We ran r²SCAN+rVV10 on Sr2Ag2US6 [C2/m] and found that its electron effective mass m* is 41.00 m0.

We ran r²SCAN+U+rVV10 on CrCl2F [#71] and found that its barrier height for layer gliding is 4.53 meV/Å² and its interlayer sliding barrier (at the harder gap if there are two) is 4.53 meV/Å².

When Na4TlBr5 [#71] is calculated with r²SCAN+rVV10, the energy separation between the two highest valence bands is 1.44 eV.

We ran OFR2 on Sb substituting for Te (site 3 of 3) in ZrMoSeTe3 [P3m1] (1 in 12) and found that its average DOS within approximately ±0.4 eV of the Fermi level is 0.454 states/eV per atom.

When SrLaMg2 [P4/mmm] is calculated with DFT-r2SCAN, the mean Sr Bader volume is 24.1 Å3, the mean La Bader volume is 35.5 Å3 and the mean Mg Bader volume is 38.2 Å3.

When InAl2P3 [#44] is calculated with GFN1-xTB (tight binding), the mean atomic volume is 23.0 Å^3/atom.

We ran DFT-HSE06 on Li2SrCdCl6 [#15] and found that its computed band gap is 5.55 eV.

When Ba3Bi2Te2S4 [#166] is calculated with r²SCAN+rVV10, the mean net atomic charge of Ba from Bader analysis is 1.45 e, the mean net atomic charge of Bi from Bader analysis is 0.96 e, the mean net atomic charge of Te from Bader analysis is -0.46 e and the mean net atomic charge of S from Bader analysis is -1.34 e.

When GdCo4B [#191] is calculated with DFT-r2SCAN, the L* is 80, the CIELAB red-green coordinate a* is 0.00, the b* value is 2 and the C* is 2.

We ran DFT-HSE06 on the (10-11) face of SrRu2O6 [#162] (outermost layer 2 O, subsurface Ru, from the bulk band edges) and found that its CBM depth below vacuum is 4.78 eV.

When the (100) face of CdZnO2 [#33] (11.8 Å thin film) is calculated with vdW-DF-cx (remark: doubtful: it includes the strain energy of another functional's geometry), the surface energy σ is 1.15 J/m².

When Cs3FeO3 [P21/c] is calculated with r²SCAN+U, the formation energy from the elements is -1.58 eV per atom.

We ran DFT-r2SCAN on PdAu2Zn4 [#65] and found that its mean interband ε″ (800–2500 nm) is 43.

We ran DFT-r2SCAN on Zr4Co3Al16 [#123] and found that its 450 nm reflectance is 48 %, its 550 nm reflectance is 50 %, its 633 nm reflectance is 54 % and its 650 nm reflectance is 54 %.

When La2PdPtAl2 [Pmc21] is calculated with DFT-r2SCAN, the density of states at the Fermi energy including spin-orbit interaction is 0.39 per eV per atom.

When the P6_3/mmc Mg(0001)/P-3m1 Ge2Sb2Te5(0001) interface is calculated with r²SCAN+rVV10 (remark: this method failed a lab check: work of separation), the ideal work of separation is 0.59 J/m².